Q: What does r2SCAN meta-GGA give for La2YScO6 (lanthanum yttrium scandium oxide) (space group P21/c)?
A: The electron DOS mass mde is 2.0 mₑ, the effective conduction band density of states (300 K) is 6.9e+19 cm⁻³, the E_CB2 − E_CB1 is 0.26 eV, the effective mass of a hole (m*h) is 3.1 mₑ, the valence-band density-of-states effective mass is 6.9 mₑ and the 300 K effective density of valence-band states NV is 4.5e+20 cm⁻³.

Task: estimate the r2SCAN meta-GGA result for K3GdNb2O8 (potassium gadolinium niobium oxide) (space group P-3m1).
Answer: electron DOS mass mde 1.1 mₑ, effective conduction band density of states (300 K) 3e+19 cm⁻³, separation between the lowest conduction band and the next one of the same spin 0.00 eV, absolute energy difference between the majority- and minority-spin conduction band edges 0.22 eV, effective mass of a hole (m*h) 5.2 mₑ and valence-band density-of-states effective mass 13 mₑ

Q: What does r2SCAN meta-GGA give for LiBiZnO4 (lithium bismuth zinc oxide) (space group Imma)?
A: The electron DOS mass mde is 0.42 mₑ, the effective conduction band density of states (300 K) is 6.8e+18 cm⁻³, the E_CB2 − E_CB1 is 1.31 eV, the effective mass of a hole (m*h) is 2.0 mₑ, the valence-band density-of-states effective mass is 4.2 mₑ and the 300 K effective density of valence-band states NV is 2.2e+20 cm⁻³.

Task: estimate the r2SCAN+U result for YCoB5O10 (space group P21/c).
Answer: electron DOS mass mde 27 mₑ, effective conduction band density of states (300 K) 3.5e+21 cm⁻³, separation between the lowest conduction band and the next one of the same spin 0.00 eV, absolute energy difference between the majority- and minority-spin conduction band edges 2.01 eV, valence-band density-of-states effective mass 20 mₑ and 300 K effective density of valence-band states NV 2.3e+21 cm⁻³

Task: estimate the r2SCAN+U result for CoV3O8 (cobalt vanadium oxide) (space group P1).
Answer: electron DOS mass mde 7.0 mₑ, effective conduction band density of states (300 K) 4.7e+20 cm⁻³, separation between the lowest conduction band and the next one of the same spin 0.14 eV, effective mass of a hole (m*h) 5.5 mₑ, valence-band density-of-states effective mass 6.7 mₑ and 300 K effective density of valence-band states NV 4.4e+20 cm⁻³

Task: estimate the r2SCAN+U result for BaMgMnF7 (space group P21/c).
Answer: electron DOS mass mde 7.1 mₑ, effective conduction band density of states (300 K) 4.7e+20 cm⁻³, separation between the lowest conduction band and the next one of the same spin 0.00 eV, absolute energy difference between the majority- and minority-spin conduction band edges 2.19 eV, effective mass of a hole (m*h) 13 mₑ and valence-band density-of-states effective mass 9.5 mₑ

Task: estimate the r2SCAN+U result for Li4ZnFeO6 (lithium zinc iron oxide) (space group C2).
Answer: electron DOS mass mde 12 mₑ, effective conduction band density of states (300 K) 1e+21 cm⁻³, separation between the lowest conduction band and the next one of the same spin 1.13 eV, effective mass of a hole (m*h) 8.5 mₑ, valence-band density-of-states effective mass 12 mₑ and 300 K effective density of valence-band states NV 9.9e+20 cm⁻³

Q: What does r2SCAN+rVV10 give for C14H19NO (space group Pc)?
A: The electron DOS mass mde is 3.9 mₑ, the effective conduction band density of states (300 K) is 1.9e+20 cm⁻³, the E_CB2 − E_CB1 is 0.00 eV, the effective mass of a hole (m*h) is 5.7 mₑ, the valence-band density-of-states effective mass is 9.1 mₑ and the 300 K effective density of valence-band states NV is 6.9e+20 cm⁻³.

Task: estimate the r2SCAN+rVV10 result for C16H16Cl2O2Sn (space group Cc).
Answer: electron DOS mass mde 19 mₑ, effective conduction band density of states (300 K) 2.1e+21 cm⁻³, E_CB2 − E_CB1 0.00 eV, effective mass of a hole (m*h) 16 mₑ, valence-band density-of-states effective mass 10 mₑ and 300 K effective density of valence-band states NV 7.9e+20 cm⁻³

Q: What does r2SCAN meta-GGA give for cesium hydrogen monofluorophosphate (space group P-1)?
A: The electron DOS mass mde is 0.49 mₑ, the effective conduction band density of states (300 K) is 8.7e+18 cm⁻³, the E_CB2 − E_CB1 is 2.15 eV, the effective mass of a hole (m*h) is 9.4 mₑ, the valence-band density-of-states effective mass is 10 mₑ and the 300 K effective density of valence-band states NV is 8.3e+20 cm⁻³.

Task: estimate the r2SCAN meta-GGA result for Li2MnN2 (lithium manganese nitride) (space group P-3m1).
Answer: electron DOS mass mde 3.4 mₑ, effective conduction band density of states (300 K) 1.6e+20 cm⁻³, separation between the lowest conduction band and the next one of the same spin 0.06 eV, effective mass of a hole (m*h) 1.3 mₑ, valence-band density-of-states effective mass 2.6 mₑ and 300 K effective density of valence-band states NV 1e+20 cm⁻³

Task: estimate the r2SCAN+rVV10 result for Cd2TeSe (space group P-4m2).
Answer: electron DOS mass mde 0.092 mₑ, effective conduction band density of states (300 K) 7.1e+17 cm⁻³, E_CB2 − E_CB1 2.16 eV, effective mass of a hole (m*h) 0.59 mₑ, valence-band density-of-states effective mass 1.3 mₑ and 300 K effective density of valence-band states NV 3.9e+19 cm⁻³

Q: What does r2SCAN meta-GGA give for BaCaF4 (barium calcium fluoride) (space group P4/mmm)?
A: The electron DOS mass mde is 0.68 mₑ, the effective conduction band density of states (300 K) is 1.4e+19 cm⁻³, the E_CB2 − E_CB1 is 1.63 eV, the effective mass of a hole (m*h) is 2.9 mₑ, the valence-band density-of-states effective mass is 8.6 mₑ and the 300 K effective density of valence-band states NV is 6.3e+20 cm⁻³.

Q: What does r2SCAN+rVV10 give for Cs4HTeI (space group I4mm)?
A: The electron DOS mass mde is 0.43 mₑ, the effective conduction band density of states (300 K) is 7e+18 cm⁻³, the E_CB2 − E_CB1 is 0.26 eV, the effective mass of a hole (m*h) is 2.7 mₑ, the valence-band density-of-states effective mass is 6.0 mₑ and the 300 K effective density of valence-band states NV is 3.7e+20 cm⁻³.

Task: estimate the r2SCAN+rVV10 result for Na3Li2I3Br2 (space group I4/mmm).
Answer: electron DOS mass mde 0.32 mₑ, effective conduction band density of states (300 K) 4.6e+18 cm⁻³, E_CB2 − E_CB1 0.55 eV, effective mass of a hole (m*h) 2.1 mₑ, valence-band density-of-states effective mass 7.3 mₑ and 300 K effective density of valence-band states NV 4.9e+20 cm⁻³

Task: estimate the r2SCAN+rVV10 result for MgGeF6·6H2O (space group P21/c).
Answer: electron DOS mass mde 0.63 mₑ, effective conduction band density of states (300 K) 1.3e+19 cm⁻³, E_CB2 − E_CB1 1.08 eV, effective mass of a hole (m*h) 19 mₑ, valence-band density-of-states effective mass 14 mₑ and 300 K effective density of valence-band states NV 1.4e+21 cm⁻³